When Au6Sn5 in #12 is calculated with HSEsol, the calculated band-gap energy is 0.00 eV. We ran r2SCAN meta-GGA on Sc5Mg4Pt4 in #87 and found that its orbital-resolved DOS at EF for Sc 3d (eV⁻¹ per Sc atom) is 1.20 and its orbital-resolved DOS at EF for Pt 5d (eV⁻¹ per Pt atom) is 0.14.